Computed values

YMgCu4 (F-43m) was studied in r²SCAN, for the best-conducting or the mean polarisation, where its Epl of the lowest plasmon mode (best-conducting or average polarization) equals 10.16 eV.
MoPd3 (I4/mmm) was studied in PET-MAD-S 1.6 (machine-learned potential), where its Voigt–Reuss–Hill shear modulus equals 77.35 GPa, its Hill-averaged Young's modulus equals 204.1 GPa, its single-crystal elastic constant C11 equals 254.9 GPa, its single-crystal elastic constant C12 equals 170.4 GPa, its single-crystal elastic constant C13 equals 146.2 GPa and its single-crystal elastic constant C33 equals 258.8 GPa.
Within r²SCAN+rVV10, CsPd2P2 (I4/mmm) is found to have a volume of 23.6 Å³/atom.
K2TeCl4 (I4/mmm) was studied in r²SCAN, where its ρ_calc equals 2.64 g/cm^3, its signed distance to the hull of all other phases (positive above) equals 47 meV atom⁻¹ and its crystal binding energy relative to isolated atoms equals 2.84 eV/atom.